Calculated properties

Formula  Space group  Theory  Remark  Result  experiment
monoclinic ErCuTe2O6Br  P21/c, No. 14  r2SCAN+U  4f levels left out  energy above the convex hull 0.0 meV atom⁻¹; calculated density 5.95 g cm⁻³; net magnetic moment excluding 4f moments 0.00 μB per formula unit  -
AuGaTe2  P1  r2SCAN+rVV10  -  energy above the convex hull 86 meV atom⁻¹; cohesive energy (E<sub>coh</sub>) 3.14 eV atom⁻¹; calculated density 7.17 g cm⁻³; E<sub>form</sub> (SOC) -0.166 eV atom⁻¹  -
orthorhombic bismuth(III) chloride  Pnma, no. 62  r2SCAN+rVV10  -  energy above the convex hull 10 meV atom⁻¹; cohesive energy (E<sub>coh</sub>) 2.84 eV atom⁻¹; calculated density 5.04 g cm⁻³; E<sub>form</sub> (SOC) -1.117 eV atom⁻¹  BiCl3 (Pna21): cohesive energy 951.2 kJ/mol (298 K, enthalpy of atomisation at 298.15 K), density 4.75 g/cm³ (given as specific gravity); BiCl3 (phase not stated): formation enthalpy -379.1 kJ/mol (298 K)
monoclinic LiHoO<sub>2</sub>  P2<sub>1</sub>/c, no. 14  r²SCAN  4f levels left out  energy above the convex hull 13 meV atom⁻¹; calculated density 6.67 g cm⁻³  -
monoclinic Ca<sub>6</sub>AlCr<sub>3</sub>Si<sub>6</sub>O<sub>24</sub>  C2/c, no. 15  r2SCAN+U  -  energy above the convex hull 1 meV atom⁻¹; calculated density 3.78 g cm⁻³  -
orthorhombic RbFeS<sub>2</sub>  Immm, no. 71  r2SCAN+rVV10  -  energy above the convex hull 8 meV atom⁻¹; cohesive energy (E<sub>coh</sub>) 4.02 eV atom⁻¹; calculated density 3.29 g cm⁻³  RbFeS2 (C2/c): density 3.21 g/cm³ (X-ray density, X-ray diffraction)
tetragonal BiMnPa<sub>2</sub>O<sub>8</sub>  I-4, no. 82  r²SCAN  -  energy above the convex hull 113 meV atom⁻¹; cohesive energy (E<sub>coh</sub>) 6.28 eV atom⁻¹; calculated density 8.92 g cm⁻³; E<sub>form</sub> (SOC) -2.838 eV atom⁻¹  -
rhombohedral Nb<sub>3</sub>Sb(PO<sub>4</sub>)<sub>6</sub>  R3, no. 146  r²SCAN  -  energy above the convex hull 0.0 meV atom⁻¹; cohesive energy (E<sub>coh</sub>) 5.72 eV atom⁻¹; calculated density 3.27 g cm⁻³; E<sub>form</sub> (SOC) -2.474 eV atom⁻¹  -
monoclinic Li<sub>2</sub>Mo(PO<sub>4</sub>)<sub>2</sub>  Cc, no. 9  r2SCAN+U  -  energy above the convex hull 24 meV atom⁻¹; calculated density 2.97 g cm⁻³  -
trigonal LiPuAg<sub>2</sub>Sb<sub>2</sub>  P-3m1, no. 164  r²SCAN  -  energy above the convex hull 12 meV atom⁻¹; cohesive energy (E<sub>coh</sub>) 3.16 eV atom⁻¹; DOS at the Fermi level 0.23 per eV per atom; calculated density 8.63 g cm⁻³; E<sub>form</sub> (SOC) -0.534 eV atom⁻¹  -
Sr6HfO8  Fm-3m  r²SCAN  -  energy above the convex hull 24 meV atom⁻¹; cohesive energy (E<sub>coh</sub>) 5.83 eV atom⁻¹; calculated density 5.31 g cm⁻³; E<sub>form</sub> (SOC) -3.176 eV atom⁻¹  -
K2LiRhBr6  P-3m1  r2SCAN+rVV10  -  energy above the convex hull 6 meV atom⁻¹; cohesive energy (E<sub>coh</sub>) 3.18 eV atom⁻¹; calculated density 3.92 g cm⁻³  -